At the r²SCAN level, Mg<sub>5</sub>Ag<sub>4</sub>Bi (space group P4/mmm) shows an ε″ (interband, 3 eV) of 4.5 and an ε″ (interband, 5 eV) of 2.8.
According to r²SCAN, SrRhGa<sub>2</sub> (space group Pnma) has an ε″ (interband, 3 eV) of 13 and an ε″ (interband, 5 eV) of 6.1.
According to r²SCAN, Pd<sub>3</sub>AgGa<sub>2</sub> (space group P4/mmm) has an ε″ (interband, 3 eV) of 7.5 and an ε″ (interband, 5 eV) of 6.3.
At the r²SCAN level, Sc<sub>2</sub>Rh<sub>5</sub>ZnGe<sub>2</sub> (space group P4/mbm) shows an ε″ (interband, 3 eV) of 13 and an ε″ (interband, 5 eV) of 7.2.
According to r²SCAN, ScHf3Ni12 (space group P4/mmm) has an ε″ (interband, 0.5 eV) of 2.6, an ε″ (interband, 0.75 eV) of 6.1, an ε″ (interband, 1 eV) of 14, an ε″ (interband, 1.25 eV) of 19, an ε″ (interband, 1.5 eV) of 33 and an ε″ (interband, 2 eV) of 43.
According to r²SCAN, Ca<sub>2</sub>PdSi<sub>3</sub> (space group P6/mmm) has an ε″ (interband, 3 eV) of 13 and an ε″ (interband, 5 eV) of 5.8.
At the r²SCAN level, Mg<sub>12</sub>RhIn<sub>3</sub> (space group P4/mmm) shows an ε″ (interband, 3 eV) of 7.9 and an ε″ (interband, 5 eV) of 1.7.
According to r²SCAN, RhPdBi (space group P4/nmm) has an ε″ (interband, 0.5 eV) of 6.7, an ε″ (interband, 0.75 eV) of 23, an ε″ (interband, 1 eV) of 70, an ε″ (interband, 1.25 eV) of 50, an ε″ (interband, 1.5 eV) of 40 and an ε″ (interband, 2 eV) of 23.
According to r²SCAN, Mg2ZnGa3 (space group Fmmm) has an ε″ (interband, 3 eV) of 12 and an ε″ (interband, 5 eV) of 3.0.
According to r²SCAN, Pd<sub>2</sub>ZrGa (space group Fm-3m) has an ε″ (interband, 0.5 eV) of 43, an ε″ (interband, 0.75 eV) of 44, an ε″ (interband, 1 eV) of 41, an ε″ (interband, 1.25 eV) of 21, an ε″ (interband, 1.5 eV) of 13 and an ε″ (interband, 2 eV) of 9.6.
At the r²SCAN level, MgAuO<sub>2</sub> (space group Cmmm) shows an ε″ (interband, 0.5 eV) of 6.0, an ε″ (interband, 0.75 eV) of 4.3, an ε″ (interband, 1 eV) of 3.2, an ε″ (interband, 1.25 eV) of 1.6, an ε″ (interband, 1.5 eV) of 0.99 and an ε″ (interband, 2 eV) of 0.61.
At the r²SCAN level, Sc4SiSe2S (space group P2/m) shows an ε″ (interband, 3 eV) of 6.5 and an ε″ (interband, 5 eV) of 7.9.
According to r²SCAN, Mg2Pt4Al3 (space group Cmce) has an ε″ (interband, 0.5 eV) of 108, an ε″ (interband, 0.75 eV) of 75, an ε″ (interband, 1 eV) of 53, an ε″ (interband, 1.25 eV) of 34, an ε″ (interband, 1.5 eV) of 25 and an ε″ (interband, 2 eV) of 14.
According to r²SCAN, Mg4Pd7Ga6 (space group Im-3m) has an ε″ (interband, 3 eV) of 9.3 and an ε″ (interband, 5 eV) of 5.4.
According to r²SCAN, Mg<sub>5</sub>Si<sub>3</sub> (space group I4/mcm) has an ε″ (interband, 3 eV) of 26 and an ε″ (interband, 5 eV) of 4.6.
According to r²SCAN, BaAu<sub>3</sub>Si<sub>2</sub> (space group C2/m) has an ε″ (interband, 3 eV) of 12 and an ε″ (interband, 5 eV) of 6.2.
According to r2SCAN+rVV10, NaTlTe<sub>2</sub> (space group P-6m2) has an ε″ (interband, 3 eV) of 5.0 and an ε″ (interband, 5 eV) of 8.4.
At the r²SCAN level, CaAuInAl (space group C2/m) shows an ε″ (interband, 0.5 eV) of 37, an ε″ (interband, 0.75 eV) of 31, an ε″ (interband, 1 eV) of 25, an ε″ (interband, 1.25 eV) of 24, an ε″ (interband, 1.5 eV) of 23 and an ε″ (interband, 2 eV) of 22.
At the r²SCAN level, Sr<sub>2</sub>Ru<sub>2</sub>As<sub>2</sub>N (space group C2/m) shows an ε″ (interband, 3 eV) of 9.9 and an ε″ (interband, 5 eV) of 6.1.
According to r²SCAN, PtAgAu2 (space group Cmmm) has an ε″ (interband, 0.5 eV) of 36, an ε″ (interband, 0.75 eV) of 36, an ε″ (interband, 1 eV) of 22, an ε″ (interband, 1.25 eV) of 24, an ε″ (interband, 1.5 eV) of 21 and an ε″ (interband, 2 eV) of 15.
According to r²SCAN, YGa<sub>4</sub> (space group P2<sub>1</sub>/m) has an ε″ (interband, 0.5 eV) of 32, an ε″ (interband, 0.75 eV) of 23, an ε″ (interband, 1 eV) of 24, an ε″ (interband, 1.25 eV) of 33, an ε″ (interband, 1.5 eV) of 34 and an ε″ (interband, 2 eV) of 29.
At the r²SCAN level, Sc6RuIr5 (space group Cmmm) shows an ε″ (interband, 0.5 eV) of 48, an ε″ (interband, 0.75 eV) of 57, an ε″ (interband, 1 eV) of 60, an ε″ (interband, 1.25 eV) of 43, an ε″ (interband, 1.5 eV) of 27 and an ε″ (interband, 2 eV) of 12.
According to r²SCAN, elemental iron (Fe) (space group Fd-3m) has an ε″ (interband, 0.5 eV) of 30, an ε″ (interband, 0.75 eV) of 27, an ε″ (interband, 1 eV) of 34, an ε″ (interband, 1.25 eV) of 26, an ε″ (interband, 1.5 eV) of 29 and an ε″ (interband, 2 eV) of 25.
At the r²SCAN level, YSc<sub>2</sub> (space group R-3m) shows an ε″ (interband, 3 eV) of 9.9 and an ε″ (interband, 5 eV) of 4.3.